Simulation summary

ThAgPO (space group P4/nmm) by MACE-MPA-0 (machine-learned potential) → cell volume V 138.7 Å³, number of atoms in the cell 8
Pt2Al (space group C2/m, #12) by PBE → unit cell volume 180.8 Å³, number of formula units Z 4
beryllium telluride (BeTe) (space group P42/mnm, #136) by r²SCAN+rVV10 → conventional cell volume 188.9 Å³, number of atoms in the cell 8
BaLa2SnO6 (space group R3, #146) by PBEsol → cell volume V (hexagonal axes, 30 atoms) 498.4 Å³
Mg3As2P4 (space group P-43m, #215) by PBEsol → unit cell volume (Z = 1) 200.0 Å³, volume per atom 22.22 Å³
K3TlSe2 (space group I-42d, #122) by HSE06 → unit cell volume 905.0 Å³, number of formula units Z 4
MnFe8Pt2Pd (space group Amm2, #38) by MACE-MPA-0 (machine-learned potential) (remark: not the ground state) → volume of the unit cell 314.9 Å³, number of atoms in the cell 24, volume per atom 13.12 Å³
AgIn2NiSb2 (space group F222) by BEEF-vdW → volume of the unit cell (Z = 4) 541.4 Å³